DFT results

We ran r2SCAN+U on Mn₂CrO₆ in P3̄1m and found that its bulk resistivity times mean free path along the axis where the product is largest is 45.3 ×10⁻¹⁶ Ω m² and its degree of transport spin polarisation is 100 %. When La₄RhPt in C2/c is calculated with DFT-r2SCAN, the bulk resistivity times mean free path along the axis where the product is largest is 30.2 ×10⁻¹⁶ Ω m². We ran DFT-r2SCAN on La₄Sn₅Si₂ in P2/m and found that its bulk resistivity times mean free path along the axis where the product is largest is 48.0 ×10⁻¹⁶ Ω m². When Ta4W3Pt in Pmmm is calculated with DFT-r2SCAN, the bulk resistivity times mean free path along the axis where the product is largest is 15.0 ×10⁻¹⁶ Ω m². When PdCu₂Zn in I4̄m2 is calculated with DFT-r2SCAN, the bulk resistivity times mean free path along the axis where the product is largest is 11.1 ×10⁻¹⁶ Ω m². When Pd4Cu4Au in I4/mmm is calculated with DFT-r2SCAN, the bulk resistivity times mean free path along the axis where the product is largest is 9.60 ×10⁻¹⁶ Ω m². We ran DFT-r2SCAN on Ti₂Ni₅Rh in Pbam and found that its bulk resistivity times mean free path along the axis where the product is largest is 24.7 ×10⁻¹⁶ Ω m² and its degree of transport spin polarisation is -7 %. When Co₂PdPt₃ in P4/mmm is calculated with DFT-r2SCAN, the bulk resistivity times mean free path along the axis where the product is largest is 13.6 ×10⁻¹⁶ Ω m² and the degree of transport spin polarisation is 28 %.